Computed values

Compound & Space group & System & Functional & Result \\
\hline
zirconium trichloride & C2/m, no. 12 & 300 K & r²SCAN+rVV10 & median group velocity of heat-carrying phonons along the direction of highest thermal conductivity 1.9 km/s; κ-weighted median phonon lifetime for transport along the most conductive direction 9.7 ps \\
AgNiGaF6 & P-31c & at 600 K & r²SCAN+U & median speed of heat-carrying phonons along the lowest-κ direction 1.2 km/s; median lifetime of the phonons responsible for heat conduction along the hardest heat-flow direction 2.0 ps \\
barium metaniobate & C2/m, no. 12 & 600 K & DFT (r2SCAN) & median speed of heat-carrying phonons along the lowest-κ direction 1.6 km/s; median lifetime of the phonons responsible for heat conduction along the hardest heat-flow direction 3.2 ps \\
YTiO$_{3}$F & C2/m, no. 12 & 600 K & DFT (r2SCAN) & median speed of heat-carrying phonons along the lowest-κ direction 1.8 km/s; median lifetime of the phonons responsible for heat conduction along the hardest heat-flow direction 4.5 ps \\
AuPS$_{2}$ & Pm, no. 6 & 600 K & r²SCAN+rVV10 & median group velocity of heat-carrying phonons along the direction of highest thermal conductivity 4.0 km/s; κ-weighted median phonon lifetime for transport along the most conductive direction 1.8 ps \\
AgCuAl2S4 & I-42m & at 600 K & DFT (r2SCAN) & median speed of heat-carrying phonons along the lowest-κ direction 1.7 km/s; median lifetime of the phonons responsible for heat conduction along the hardest heat-flow direction 15 ps \\
La$_{3}$ONSe$_{2}$ & C2/m, no. 12 & 300 K & DFT (r2SCAN) & median group velocity of heat-carrying phonons along the direction of highest thermal conductivity 1.6 km/s; κ-weighted median phonon lifetime for transport along the most conductive direction 7.7 ps \\
Li2NiO2 & Immm & at 600 K & r²SCAN+U & median group velocity of heat-carrying phonons along the direction of highest thermal conductivity 4.6 km/s; κ-weighted median phonon lifetime for transport along the most conductive direction 2.7 ps \\
Gd$_{3}$WO$_{6}$Cl$_{3}$ & P6$_{3}$/m, no. 176 & 600 K & DFT (r2SCAN) & median group velocity of heat-carrying phonons along the direction of highest thermal conductivity 2.1 km/s; κ-weighted median phonon lifetime for transport along the most conductive direction 1.5 ps \\
BaCo$_{2}$(PO$_{4}$)$_{2}$ & R$\bar{3}$, no. 148 & 300 K & r²SCAN+U & median group velocity of heat-carrying phonons along the direction of highest thermal conductivity 2.3 km/s; κ-weighted median phonon lifetime for transport along the most conductive direction 5.4 ps \\
K$_{3}$Ta$_{3}$O$_{6}$(BO$_{3}$)$_{2}$ & P$\bar{6}$2m, no. 189 & 300 K & DFT (r2SCAN) & median speed of heat-carrying phonons along the lowest-κ direction 2.2 km/s; median lifetime of the phonons responsible for heat conduction along the hardest heat-flow direction 2.5 ps \\
Cu$_{2}$CrS$_{4}$ & I$\bar{4}$2m, no. 121 & 300 K & r²SCAN+rVV10 & median group velocity of heat-carrying phonons along the direction of highest thermal conductivity 2.4 km/s; κ-weighted median phonon lifetime for transport along the most conductive direction 13 ps \\
Mg$_{2}$GeI$_{6}$ & P$\bar{3}$1m, no. 162 & 300 K & r²SCAN+rVV10 & median speed of heat-carrying phonons along the lowest-κ direction 1.1 km/s; median lifetime of the phonons responsible for heat conduction along the hardest heat-flow direction 26 ps \\
MnGeTeO6 & P312 & at 300 K & r²SCAN+U & median group velocity of heat-carrying phonons along the direction of highest thermal conductivity 2.8 km/s; κ-weighted median phonon lifetime for transport along the most conductive direction 11 ps \\
RbFeSe2 & C2/c & at 300 K & r²SCAN+rVV10 & median speed of heat-carrying phonons along the lowest-κ direction 1.1 km/s; median lifetime of the phonons responsible for heat conduction along the hardest heat-flow direction 5.9 ps \\
ZrNCl & R-3m & at 300 K & r²SCAN+rVV10 & median group velocity of heat-carrying phonons along the direction of highest thermal conductivity 3.0 km/s; κ-weighted median phonon lifetime for transport along the most conductive direction 11 ps \\